compound	space group	theory	result
ordered K2S0.5Te0.5	No. 166	GGA-PBEsol	lowest optical-branch frequency at the BZ center (negative for an imaginary mode) 53.18 1/cm; average high-frequency dielectric constant 3.401; average κ_L at 300 K 1.179 W/(m·K); phonon thermal conductivity perpendicular to the c-axis at 300 K 1.175 W/(m·K); c-axis lattice thermal conductivity at 300 K 1.186 W/(m·K); direction-averaged lattice contribution to the thermal conductivity at 300 K with every element isotopically pure 1.183 W/(m·K)
Au7As	Fm-3m	r²SCAN	5d-projected electron count per Au site in the occupied bands 9.7; occupied Au 5d band centre relative to E_F -4.27 eV; 4s-projected electron count per As site in the occupied bands 1.9; occupied As 4s band centre relative to E_F -10.80 eV; 4p-projected electron count per As site in the occupied bands 3.5; occupied As 4p band centre relative to E_F -4.09 eV
FeB-type CuY	No. 62	r2SCAN+rVV10	average DOS within approximately ±0.4 eV of the Fermi level 0.688 states/eV per atom
EuAt2·2H2O	No. 15	r²SCAN	conduction-band density-of-states effective mass 0.14 mₑ; effective conduction band density of states (300 K) 1.3e+18 cm⁻³; energy distance to the next-lowest conduction band with the same spin orientation 1.23 eV; energy offset to the CBM of the other spin channel 0.26 eV; m_dh* 41 mₑ; 300 K effective density of valence-band states N_V 6.6e+21 cm⁻³